DFT results

* As3 La6 P2 Sb1 (space group C2/m): r²SCAN+rVV10 R at λ = 450 nm 33 %, R at λ = 550 nm 31 %, R at λ = 633 nm 33 %, R at λ = 650 nm 34 %
* Ge3 Sb1 Te5 Tl1 (space group R3m): hybrid DFT (HSE06) theoretical bandgap 0.6 eV
* ZrTiSbP (space group P-3m1): DFT (r2SCAN) reflection dip wavelength λ_dip 520 nm, R at the reflectance dip 45 %
* Cd1 O1 (space group I4/mcm), (101) surface plane, 8.0 Å film: DFT (r2SCAN) conduction band minimum below the vacuum level 4.5 eV